Task: estimate the r2SCAN+rVV10 result for Tl3U2PuTe6 (space group C2/m).
Answer: volume 35.5 Å³ per atom